Simulation summary

Ni$_{2}$MgAs$_{2}$ in Fmmm, no. 69
functional: DFT (r2SCAN)
theoretical E$_{g}$: 0.0 eV